Q: What does DFT (LDA) give for WCo<sub>5</sub> (Cmmm, No. 65) (remark: doubtful: it includes the strain energy of another functional's geometry)?
A: The ΔH<sub>f</sub> is -0.05 eV per atom.

Task: estimate the DFT (r2SCAN) result for Na<sub>2</sub>OsCdH<sub>6</sub> (P-3m1, No. 164).
Answer: ΔH<sub>f</sub> -0.23 eV per atom

Q: What does optB88-vdW give for Pb6SSeTe4 (C2/m) (remark: doubtful: it includes the strain energy of another functional's geometry)?
A: The ΔH<sub>f</sub> is -0.50 eV per atom.

Task: estimate the DFT (r2SCAN) result for CsLiCl2 (P4/nmm).
Answer: ΔH<sub>f</sub> -2.17 eV per atom

Q: What does r2SCAN+U give for MgVP<sub>4</sub>O<sub>12</sub> (C2/c, No. 15)?
A: The ΔH<sub>f</sub> is -2.57 eV per atom.

Q: What does r2SCAN+U give for FeVAsO<sub>6</sub> (P4<sub>2</sub>nm, No. 102)?
A: The ΔH<sub>f</sub> is -1.85 eV per atom.

Task: estimate the PET-OMat-S (machine-learned potential) result for Pb<sub>4</sub>GeSn<sub>3</sub> (P2, No. 3).
Answer: ΔH<sub>f</sub> 0.19 eV per atom

Q: What does DFT (r2SCAN) give for SrY2Pt9 (R-3m)?
A: The ΔH<sub>f</sub> is -0.93 eV per atom.

Task: estimate the MACE-MPA-0 (machine-learned potential) result for Sr<sub>2</sub>As<sub>2</sub>O<sub>2</sub>S<sub>3</sub> (C2/m, No. 12).
Answer: ΔH<sub>f</sub> -1.49 eV per atom

Task: estimate the DFT (r2SCAN) result for ScAlO<sub>3</sub> (C2/m, No. 12).
Answer: ΔH<sub>f</sub> -3.55 eV per atom

Task: estimate the DFT (r2SCAN) result for Fe<sub>2</sub>I<sub>5</sub>Br (Cm, No. 8) (remark: doubtful: it includes the strain energy of another functional's geometry).
Answer: ΔH<sub>f</sub> -0.53 eV per atom

Task: estimate the SCAN result for Ti<sub>4</sub>RuAu (P4/mmm, No. 123) (remark: doubtful: it includes the strain energy of another functional's geometry).
Answer: ΔH<sub>f</sub> -0.56 eV per atom